We ran r2SCAN on hexagonal Mg<sub>2</sub>BeC [P6<sub>3</sub>/mmc] and found that its average volume per atom is 12.8 Å³/atom.